Ag2Au5Zn2In [P4/mbm] by r2SCAN meta-GGA => states at the Fermi level 0.28 per eV per atom
CdAsBr [P21/m] by r2SCAN+rVV10 => hole mass (at 4° from a) 0.36 m_e, hole mass (at 4° from the normal to the ab plane) 4.5 m_e, hole mass (along b) 4.7 m_e
BaAgAuGa2 [Imm2] by r2SCAN meta-GGA => field gradient Vzz (Ba) -3.98 ×10²¹ V/m², field gradient's asymmetry (Ba) 0.07, quadrupole coupling size (Ba) 22.7 MHz, highest NQR line (Ba) 11.4 MHz, field gradient Vzz (Ag) 8.37 ×10²¹ V/m²
cadmium sulfide [I4/m] by r2SCAN meta-GGA => lowest optical phonon at the zone centre (negative if imaginary) 33.32 cm⁻¹
calcium zirconate [Cmcm] by r2SCAN meta-GGA => energy above hull 57 meV/atom, cohesive energy 6.80 eV/atom, density 4.71 g/cm³; vs measured: CaZrO3 (perovskite type, Pnma): density = 4.621 g/cm³ (X-ray cell volume)
AgGaTeSe [Cc], F substituting for Te by r2SCAN+rVV10 with HSE06 band edges => zero phonon line (electron capture at charge 0) 0.78 eV, relaxation energy (electron capture at charge 0) 0.98 eV, mean phonon energy (electron capture at charge 0) 14 meV, classical barrier to nonradiative capture (electron capture at charge 0) 0.01 eV
thallium bromide (100)/barium stannate (100) heterojunction by r2SCAN+rVV10 with HSE06 band edges => valence offset (film less substrate) 0.798 eV, conduction offset (film less substrate) 0.0638 eV
Ag4AuSn [Amm2] by r2SCAN meta-GGA => states at the Fermi level 0.25 per eV per atom
a-Si44Te56 by r2SCAN+rVV10 (remark: a learned potential made the glass) => density 4.15 g/cm³
TiTa3Nb2Ru6 [P4mm] by DFT (PBEsol) => lowest optical phonon at the zone centre (negative if imaginary) 37.46 cm⁻¹
MnCu14Ge [Amm2] by r2SCAN meta-GGA => net magnetic moment 0.00 μB/atom
a-Ge31As18Se27Te24 by r2SCAN with HSE06's shift (remark: a learned potential made the glass) => refractive index at 1550 nm 3.708
Zr2S3 [R-3] by r2SCAN+rVV10 => bulk modulus 83 GPa
ScPSe3S [P-1] by r2SCAN+rVV10 => hole density of states mass 2.6 m_e, effective density of valence states at 300 K 1.1e+20 per cm³, distance to the next valence band 0.00 eV
MgAg7Zn2Sb2 [Cmmm] by r2SCAN meta-GGA => unscreened plasma energy of free electrons 5.18 eV, least unscreened plasma energy over polarisations 4.77 eV, lowest plasmon 10.49 eV, plasmonic quality −ε1/ε2 at 633 nm 0.45, sunlight absorbed by an opaque piece 31 %, daylight through a 10 nm film 21 %
Ca2YNpN4 [P2/m] by r2SCAN meta-GGA => effective density of valence states at 300 K 1.1e+20 per cm³, distance to the next valence band of its spin 0.65 eV, distance to the valence top of the other spin 1.29 eV
Pd12ZnAl3 [P4/mmm] by r2SCAN meta-GGA => states at the Fermi level per eV per atom of its element (Pd 4d) 0.84, states at the Fermi level per eV per atom of its element (Zn 3d) 0.015, states at the Fermi level per eV per atom of its element (Al 3p) 0.13
Se2S [P2/c] by r2SCAN meta-GGA => net magnetic moment 0.00 μB/atom
Au2Be [I4/mmm] by r2SCAN meta-GGA => width of hyperbolic range 0.00 eV, mean interband ε2 from 800 to 2500 nm 28
BeSiP2(101) surface [I-42d], top layer half a plane of P, then Be, from the bulk band edges by HSE06 hybrid DFT => surface electron affinity 3.67 eV
interface between iron(110) and diplatinum silicide (101) by r2SCAN+rVV10 => work of separation 3.62 J/m², work of adhesion (at most twice the metal's surface energy) 3.62 J/m², contact angle 74 degrees, spacing 2.07 Å
YNbN2 [P63/mmc] by HSE06+SOC => undoped conductivity over relaxation time (300 K) 0.0023 ×10¹⁸ per Ω m s, undoped conductivity over relaxation time (600 K) 0.18 ×10¹⁸ per Ω m s, undoped conductivity over relaxation time (900 K) 0.95 ×10¹⁸ per Ω m s
AgCu2SbS4 [I-42m], (001) surface by r2SCAN meta-GGA => surface energy 0.34 J/m2
PbNiPuO6 [P-31c] by r2SCAN+U => electrons per atom (filled shells, Pu 6d) 1.6, band centre from the valence band top (filled shells, Pu 6d) -3.93 eV, electrons per atom (filled shells, Pu 5f) 4.7, band centre from the valence band top (filled shells, Pu 5f) -1.96 eV, electrons per atom (filled shells, O 2p) 4.7, band centre from the valence band top (filled shells, O 2p) -2.72 eV
a-Ge42P8Se31Te19 by r2SCAN with HSE06's shift (remark: a learned potential made the glass) => refractive index at 1550 nm 3.949
NiPd5Cu4 [P4/mmm] by r2SCAN meta-GGA => resistivity times mean free path along worst axis 16.7 ×10⁻¹⁶ Ω m²
Sr3Al3Ge2SbO14 [P321], Ga substituting for Ge by r2SCAN with HSE06 band edges (remark: further charges may be stable) => emission width at 300 K (electron capture at charge 0) 0.68 eV
Ra2LaBiO6 [R-3] by r2SCAN shifted to the HSE06 gap => refractive index at long wavelengths 2.05, electronic permittivity 4.19, refractive index at 589 nm 2.10, birefringence at long wavelengths 0.012, birefringence at 589 nm 0.013, Abbe number 25
interface between molybdenum(110) and yttrium disilicate (110) by r2SCAN+rVV10 (remark: this method failed a lab check: a work of adhesion's change between two substrates) => work of separation 1.24 J/m², work of adhesion (at most twice the metal's surface energy) 1.24 J/m², contact angle 129 degrees
CsTiSnCl6 [C2] by r2SCAN+U+rVV10 => magnetisation 0.040 T
LiPbCrO4 [Imma] by HSE06 hybrid DFT => calculated band gap 2.33 eV
Pt7In [Fm-3m] by r2SCAN meta-GGA => mean Bader charge (Pt) -0.17 e, mean Bader charge (In) 1.16 e